DFT results

Ir3TaMg2 [Cmmm] by r²SCAN → E above hull 0.0 meV per atom, energy of cohesion 6.11 eV/atom, DOS at EF 0.17 per eV per atom, bare Sommerfeld coefficient 2.34 mJ/(mol K²), mass density 14.65 g/cm³, heat of formation with spin-orbit effects included -0.636 eV/atom
BiGa4In [P6/mmm] by r²SCAN → E above hull 168 meV per atom, energy of cohesion 2.53 eV/atom, DOS at EF 0.41 per eV per atom, bare Sommerfeld coefficient 5.76 mJ/(mol K²), mass density 7.23 g/cm³, heat of formation with spin-orbit effects included 0.133 eV/atom
WTiC [P21/c] by r²SCAN → E above hull 140 meV per atom, energy of cohesion 7.27 eV/atom, DOS at EF 0.25 per eV per atom, bare Sommerfeld coefficient 1.80 mJ/(mol K²), mass density 10.79 g/cm³, heat of formation with spin-orbit effects included -0.505 eV/atom
TaCuZn2, (110) film, about 8 Å thick, with Ni for the outermost Cu by PBEsol+DMFT → electronic specific heat coefficient 5.184 mJ/(mol K²)